We ran DFT-PBE on RbLiO (space group Pnma) and found that its cell volume V (12 atoms) is 213.1 Å³.
We ran DFT-PBE on trigonal GaB5N5P (space group #156) and found that its volume of the conventional unit cell (12 atoms) is 93.52 Å³.
When orthorhombic Ag2SbSe3 (space group #62) is calculated with r2SCAN+rVV10, the cell volume is 541.0 Å³ and the number of atoms in the cell is 24.
When Sr2LaNbO6 (space group C2/m) is calculated with DFT (r2SCAN), the unit cell volume is 303.8 Å³ and the number of formula units Z is 2.
When tetragonal PbTi2SnS6 (space group #123) is calculated with DFT-PBE, the unit-cell volume (Z = 1) is 215.5 Å³.
When hexagonal gallium(I) sulfide (space group #194) is calculated with r2SCAN+rVV10, the unit cell volume is 110.6 Å³ and the number of formula units Z is 2.
We ran DFT (r2SCAN) on trigonal Cu7Ag2 (space group #162) and found that its volume of the unit cell is 115.6 Å³ and its number of formula units Z is 1.
When orthorhombic BaSbSe2I (space group #19) is calculated with r2SCAN+rVV10, the conventional cell volume (Z = 4) is 684.4 Å³.
We ran DFT-PBEsol on rhombohedral CoSnSb2 (space group #160) and found that its unit cell volume (hexagonal axes, Z = 3) is 326.7 Å³.
We ran DFT (r2SCAN) on monoclinic CsCuSe4 (space group #4) and found that its cell volume (12 atoms) is 374.8 Å³ and its volume per atom is 31.23 Å³.
When monoclinic PdNi3Si4 (space group #6) is calculated with PET-OMat-S (machine-learned potential), the unit-cell volume (8 atoms) is 103.0 Å³.
When hexagonal Gd3Ni8Al (space group #194) is calculated with PBE+U, the conventional cell volume is 361.7 Å³, the number of atoms in the cell is 24 and the volume per atom is 15.07 Å³.
We ran DFT (r2SCAN) on tetragonal Na2TlW2Mo2O12 (space group #134) and found that its cell volume V is 467.4 Å³, its number of atoms in the cell is 38 and its volume per atom is 12.30 Å³.
When CdNiC2O6 (space group R-3) is calculated with DFT-PBEsol, the unit-cell volume (hexagonal axes, 30 atoms) is 300.3 Å³.
When Nb2MoO6 (space group P-31c) is calculated with DFT-PBEsol, the volume of the unit cell is 201.0 Å³ and the number of atoms in the cell is 18.
We ran HSE06+D3 on tetragonal carbon dioxide (space group #136) (remark: doubtful: two programs disagree under rVV10) and found that its conventional cell volume (Z = 2) is 90.90 Å³.
When orthorhombic InAl4NAs4 (space group #44) is calculated with DFT-PBEsol, the unit-cell volume (20 atoms) is 417.6 Å³.
When SiSn (space group I-4m2) is calculated with GFN1-xTB (tight binding), the volume of the unit cell is 75.65 Å³, the number of atoms in the cell is 4 and the volume per atom is 18.91 Å³.
We ran DFT (r2SCAN) on tetragonal scandium monocarbide (space group #139) and found that its conventional cell volume is 224.5 Å³, its number of formula units Z is 8 and its volume per atom is 14.03 Å³.
We ran r2SCAN+rVV10 on monoclinic LaSeS (space group #14) and found that its unit-cell volume (Z = 4) is 291.2 Å³.
We ran PET-OMat-S (machine-learned potential) on rhombohedral Cr3In2 (space group #166) and found that its unit cell volume (hexagonal axes, 30 atoms) is 492.5 Å³.
We ran MACE-MPA-0 (machine-learned potential) on monoclinic Ba2SrZnS4 (space group #10) and found that its cell volume V (8 atoms) is 225.0 Å³ and its volume per atom is 28.13 Å³.
We ran PET-OMAD-S (machine-learned potential) on cubic GaSb3N4 (space group #215) and found that its volume of the unit cell is 132.1 Å³, its number of atoms in the cell is 8 and its volume per atom is 16.52 Å³.
When rhombohedral zinc hexafluorostannate (space group #148) is calculated with hybrid DFT (HSE06), the unit cell volume (hexagonal axes) is 349.2 Å³ and the number of atoms in the cell is 24.
We ran DFT-PBEsol on T-lanthanum cuprate (space group #139) and found that its volume of the unit cell (Z = 2) is 185.5 Å³.
We ran DFT-PBEsol on orthorhombic SrCa (space group #51) and found that its unit-cell volume is 185.0 Å³, its number of formula units Z is 2 and its volume per atom is 46.26 Å³.
When rhombohedral potassium lanthanum sulfide (space group #166) is calculated with rSCAN, the unit cell volume (hexagonal axes, 12 atoms) is 348.4 Å³ and the volume per atom is 29.04 Å³.
We ran DFT (r2SCAN) on rhombohedral La2Rh3Ga (space group #166) and found that its unit cell volume (hexagonal axes, 18 atoms) is 343.3 Å³ and its volume per atom is 19.07 Å³.
We ran r2SCAN+rVV10+SOC on trigonal TaNb3V2C3 (space group #156) and found that its unit cell volume is 116.2 Å³ and its number of formula units Z is 1.
When trigonal Ga2AlSb3 (space group #156) is calculated with BLYP, the conventional cell volume (12 atoms) is 384.6 Å³ and the volume per atom is 32.05 Å³.
When rhombohedral LaAuS2 (space group #166) is calculated with DFT (r2SCAN), the volume of the conventional unit cell (hexagonal axes, 12 atoms) is 373.2 Å³.
We ran optB86b-vdW on tetragonal B2AlN3 (space group #119) and found that its cell volume is 88.27 Å³ and its number of atoms in the cell is 12.